Simulation summary

When Sr2HfTiO6 (P4mm) is calculated with PBE, the unit-cell volume is 132.8 Å³, the number of formula units Z is 1 and the volume per atom is 13.28 Å³.
We ran HISS on CoGe₂ (cobalt digermanide) (Fm3̄m, cubic) and found that its unit-cell volume is 168.9 Å³ and its number of atoms in the cell is 12.